Q: What does PBEsol+DMFT give for RuN4 (space group P-1)?
A: The γ<sub>el</sub> is 3.240 mJ/(mol K²).

Q: What does PBEsol+DMFT give for tantalum tungsten vanadium telluride (Ta<sub>2</sub>WVTe<sub>8</sub>) (space group P3m1)?
A: The γ<sub>el</sub> is 37.50 mJ/(mol K²).

Q: What does r2SCAN give for barium gold zinc germanide (Ba<sub>2</sub>Au<sub>4</sub>ZnGe<sub>3</sub>) (space group P-4m2)?
A: The energy above hull (E<sub>hull</sub>) is 13 meV atom⁻¹, the E<sub>coh</sub> per atom is 3.63 eV atom⁻¹, the N(E<sub>F</sub>) is 0.39 per eV per atom, the γ<sub>band</sub> is 9.2 mJ/(mol K²), the density is 9.88 g/cm³ and the formation energy per atom including spin-orbit coupling is -0.559 eV atom⁻¹.

Task: estimate the r2SCAN result for MnFe2Co3 (space group P4/mmm).
Answer: energy above hull (E<sub>hull</sub>) 2 meV atom⁻¹, E<sub>coh</sub> per atom 4.68 eV atom⁻¹, N(E<sub>F</sub>) 0.15 per eV per atom, γ<sub>band</sub> 2.04 mJ/(mol K²) and density 8.25 g/cm³

Task: estimate the r2SCAN result for the Nb-V-W-Mo compound Nb<sub>2</sub>VW<sub>2</sub>Mo<sub>4</sub> (space group C2/m).
Answer: energy above hull (E<sub>hull</sub>) 57 meV atom⁻¹, E<sub>coh</sub> per atom 6.28 eV atom⁻¹, N(E<sub>F</sub>) 0.49 per eV per atom, γ<sub>band</sub> 10.44 mJ/(mol K²), density 11.47 g/cm³ and formation energy per atom including spin-orbit coupling -0.055 eV atom⁻¹

Q: What does PBEsol+DMFT give for TaVMn (space group Imma)?
A: The γ<sub>el</sub> is 11.553 mJ/(mol K²).

Task: estimate the r2SCAN result for the La-Au-In-Sn compound LaAu<sub>2</sub>InSn (space group P4/nmm).
Answer: energy above hull (E<sub>hull</sub>) 0.0 meV atom⁻¹, E<sub>coh</sub> per atom 4.00 eV atom⁻¹, N(E<sub>F</sub>) 0.36 per eV per atom, γ<sub>band</sub> 4.20 mJ/(mol K²), density 10.54 g/cm³ and formation energy per atom including spin-orbit coupling -0.731 eV atom⁻¹

Q: What does r2SCAN give for the Hf-Fe-Zn compound HfFe<sub>4</sub>Zn<sub>8</sub> (space group I4/mmm)?
A: The energy above hull (E<sub>hull</sub>) is 93 meV atom⁻¹, the E<sub>coh</sub> per atom is 2.84 eV atom⁻¹, the N(E<sub>F</sub>) is 0.62 per eV per atom, the γ<sub>band</sub> is 19.0 mJ/(mol K²), the density is 8.44 g/cm³ and the formation energy per atom including spin-orbit coupling is -0.013 eV atom⁻¹.

Task: estimate the PBEsol+DMFT result for the Ti-Ag compound Ti<sub>2</sub>Ag<sub>3</sub> (space group I4/mmm).
Answer: γ<sub>el</sub> 26.235 mJ/(mol K²)

Task: estimate the r2SCAN result for manganese indium chromium sulfide (MnIn<sub>2</sub>Cr<sub>2</sub>S<sub>6</sub>) (space group C2/m).
Answer: S<sub>vib</sub>(50 K) 29 J/(mol K), S<sub>vib</sub>(100 K) 103 J/(mol K), S<sub>vib</sub>(200 K) 242 J/(mol K), S<sub>vib</sub>(298 K) 340 J/(mol K), S<sub>vib</sub>(600 K) 524 J/(mol K) and S<sub>vib</sub>(1000 K) 662 J/(mol K)

Q: What does PBEsol+DMFT give for lanthanum rhodium arsenide (LaRhAs) (space group I4<sub>1</sub>md) (-1.5% biaxial strain in the (001) plane)?
A: The γ<sub>el</sub> is 4.176 mJ/(mol K²).

Task: estimate the PBEsol+DMFT result for NbMoAs4 (space group P2/m) (1 + 1 superlattice).
Answer: γ<sub>el</sub> 5.898 mJ/(mol K²)

Q: What does PET-OMAD-S (machine-learned potential) give for ordered Sn<sub>0.25</sub>Ge<sub>0.25</sub>Si<sub>0.5</sub>O<sub>2</sub> (space group Cmmm)?
A: The wavenumber of the lowest-lying optical phonon at the Brillouin zone centre (negative if imaginary) is 146.7 cm^-1, the average linear thermal expansion coefficient at 300 K is 4.869 ×10⁻⁶ K⁻¹, the mean Gruneisen parameter ⟨γ⟩ (300 K) is 1.188, the isobaric heat capacity at 300 K is 49.80 J/(mol K) and the entropy S at T = 298.15 K is 37.98 J/(mol K).

Q: What does r2SCAN give for titanium iron germanide (TiFeGe) (space group Amm2)?
A: The energy above hull (E<sub>hull</sub>) is 17 meV atom⁻¹, the E<sub>coh</sub> per atom is 4.91 eV atom⁻¹, the N(E<sub>F</sub>) is 0.51 per eV per atom, the γ<sub>band</sub> is 3.63 mJ/(mol K²) and the density is 6.93 g/cm³.

Q: What does r²SCAN, harmonic give for C<sub>2</sub>O<sub>3</sub>Sc<sub>6</sub> (space group C2/m)?
A: The ratio of the frequencies just above and just below the lowest phonon gap in r2SCAN (1 for a gapless spectrum) is 1.06, the vibrational zero-point energy at the r²SCAN level is 63.3 meV atom⁻¹ and the vib. entropy (298 K, r2SCAN) is 190 J/(mol K).

Q: What does PBEsol+DMFT give for the Fe-Ga compound FeGa (space group Pm-3m)?
A: The γ<sub>el</sub> is 17.674 mJ/(mol K²).

Q: What does r2SCAN give for the Ni-Pd-Ga compound Ni<sub>5</sub>PdGa<sub>2</sub> (space group Pbam)?
A: The energy above hull (E<sub>hull</sub>) is 47 meV atom⁻¹, the E<sub>coh</sub> per atom is 4.41 eV atom⁻¹, the N(E<sub>F</sub>) is 0.55 per eV per atom, the γ<sub>band</sub> is 10.24 mJ/(mol K²) and the density is 9.54 g/cm³.

Q: What does r2SCAN give for calcium gold aluminum germanide (Ca<sub>2</sub>Au<sub>4</sub>Al<sub>3</sub>Ge) (space group P-4m2)?
A: The energy above hull (E<sub>hull</sub>) is 61 meV atom⁻¹, the E<sub>coh</sub> per atom is 3.87 eV atom⁻¹, the N(E<sub>F</sub>) is 0.36 per eV per atom, the γ<sub>band</sub> is 8.5 mJ/(mol K²), the density is 8.41 g/cm³ and the formation energy per atom including spin-orbit coupling is -0.647 eV atom⁻¹.

Q: What does r²SCAN+rVV10 give for amorphous Sn<sub>20.7</sub>Ga<sub>8.7</sub>W<sub>4</sub>O<sub>66.6</sub> (remark: a learned potential made the glass)?
A: The S<sub>vib</sub>(300 K) is 2.33 k_B per atom and the zero-point energy is 70.8 meV atom⁻¹.

Task: estimate the r2SCAN result for Ba2ZnGe3 (space group P63/mmc).
Answer: energy above hull (E<sub>hull</sub>) 18 meV atom⁻¹, E<sub>coh</sub> per atom 3.47 eV atom⁻¹, N(E<sub>F</sub>) 0.15 per eV per atom, γ<sub>band</sub> 2.16 mJ/(mol K²) and density 5.56 g/cm³

Task: estimate the r²SCAN+U result for magnesium nickel tin oxide (MgNiSnO<sub>4</sub>) (space group Imma).
Answer: S<sub>vib</sub>(50 K) 4.9 J/(mol K), S<sub>vib</sub>(100 K) 22.4 J/(mol K), S<sub>vib</sub>(200 K) 71.4 J/(mol K), S<sub>vib</sub>(298 K) 118.3 J/(mol K), S<sub>vib</sub>(600 K) 222.6 J/(mol K) and S<sub>vib</sub>(1000 K) 307.3 J/(mol K)

Q: What does r²SCAN+rVV10 give for potassium tantalum sulfide (K<sub>3</sub>TaS<sub>4</sub>) (space group Pnma)?
A: The constant-volume heat capacity (Cv, 50 K) is 77.6 J/(mol K), the constant-volume heat capacity (Cv, 100 K) is 132.8 J/(mol K), the constant-volume heat capacity (Cv, 200 K) is 171.2 J/(mol K), the constant-volume heat capacity (Cv, 298 K) is 184.8 J/(mol K), the constant-volume heat capacity (Cv, 600 K) is 195.2 J/(mol K) and the constant-volume heat capacity (Cv, 1000 K) is 198.4 J/(mol K).

Task: estimate the r2SCAN result for scandium hafnium zirconium oxide (Sc<sub>2</sub>HfZrO) (space group P4/mmm).
Answer: energy above hull (E<sub>hull</sub>) 102 meV atom⁻¹, E<sub>coh</sub> per atom 5.78 eV atom⁻¹, N(E<sub>F</sub>) 0.82 per eV per atom, γ<sub>band</sub> 9.70 mJ/(mol K²), density 6.81 g/cm³ and formation energy per atom including spin-orbit coupling -1.197 eV atom⁻¹

Task: estimate the r2SCAN result for the Ba-Ag-Au compound BaAg<sub>4</sub>Au<sub>8</sub> (space group I4/mmm).
Answer: energy above hull (E<sub>hull</sub>) 58 meV atom⁻¹, E<sub>coh</sub> per atom 3.35 eV atom⁻¹, N(E<sub>F</sub>) 0.20 per eV per atom, γ<sub>band</sub> 6.1 mJ/(mol K²), density 13.92 g/cm³ and formation energy per atom including spin-orbit coupling -0.192 eV atom⁻¹